First-principles data

Crystal & Space group & Case & Functional & Remark & Result \\
\hline
Cu$_{2}$ZnSiTeSe$_{3}$ & Cm & evaluated at temperature T = 600 K & r²SCAN & - & third-order anharmonic force in classically sampled thermal configurations as a percent of the harmonic force 30; % of heat-carrying phonon scattering from 4ph processes 21; percent of lattice heat conduction due to interband phonon tunneling 7 \\
manganese molybdate (MnMoO$_{4}$) & Cmcm & - & r2SCAN+U & - & E(VB) − E(VB−1) in the spin channel of the valence-band maximum 0.00 eV \\
wurtzite AlN & P63mc & O on N's site next to Ti on Al's site & r²SCAN & - & binding energy of the complex ((O$_\text{N}$-Ti$_\text{Al}$)$^{2+}$ formed from O$_\text{N}^{1+}$ + Ti$_\text{Al}^{1+}$, > 0 is attractive) -0.75 eV; binding energy of the complex ((O$_\text{N}$-Ti$_\text{Al}$)$^{1+}$ formed from O$_\text{N}^{1+}$ + Ti$_\text{Al}^{0}$, > 0 is attractive) 0.31 eV; binding energy of the complex ((O$_\text{N}$-Ti$_\text{Al}$)$^{0}$ formed from O$_\text{N}^{1+}$ + Ti$_\text{Al}^{1-}$, > 0 is attractive) 1.19 eV; binding energy of the complex ((O$_\text{N}$-Ti$_\text{Al}$)$^{1-}$ formed from O$_\text{N}^{0}$ + Ti$_\text{Al}^{1-}$, > 0 is attractive) 1.28 eV \\
P41212 Ti5Si4(001) on P42/mnm MgTa2O6(100) & - & - & r2SCAN+rVV10 with HSE06 band edges & this method failed a lab check: a barrier's change between two metals on one substrate & electron Schottky barrier 0.391 eV; hole Schottky barrier 4.05 eV \\
Sr$_{2}$SnSb$_{4}$ & P-4m2 & Mössbauer hyperfine parameters of 119Sn & r2SCAN+rVV10 & - & Sn Mössbauer shift δ (w.r.t. CaSnO$_{3}$ or SnO$_{2}$) 1.92 mm/s; Sn Mössbauer ΔE$_{Q}$ -0.01 mm/s; principal component of the electric field gradient at the tin site 0.179 ×10²¹ V/m²; quadrupole asymmetry parameter for tin 0.00 \\
Rb$_{2}$Sb$_{3}$Te$_{6}$(10-1) & C2/m & - & r2SCAN+rVV10 & - & surface energy γ 0.3 J m⁻² \\
TiGe$_{2}$O$_{6}$ & P4$_{2}$/mnm & temperature: 300 & r2SCAN+U+rVV10 & - & c-axis lattice thermal conductivity at room temperature from the Boltzmann transport equation with r2SCAN+U 24.85 W/(m·K); relative increase in lattice thermal conductivity κ$_{lat}$ without isotope scattering at room temperature, from r2SCAN+U with van der Waals corrections 3.14 % \\
CaNi$_{2}$Sb$_{2}$ & C2/m & - & r²SCAN & - & ρλ product along the least favorable axis 15.6 ×10⁻¹⁶ Ω m² \\
Ti$_{9}$S$_{2}$ & I4$_{1}$/amd & - & r²SCAN & - & ΔE$_{f}$ -0.6 eV/atom \\
LiFeAlH$_{6}$ & P6$_{3}$ & - & r²SCAN & - & effective mass of electrons in the (001) plane 0.92 m0; electron m* (∥ c) 1.0 m0 \\
Ba3Ti3O8 & P-1 & neutral O vacancy, site 2i at 0.17 0.66 0.34, O-rich & r2SCAN+U & - & E$_{f}$ 6.3 eV \\
BaRuCdH$_{6}$ & Cm & - & GGA-PBEsol & - & volume 12 A^3/atom \\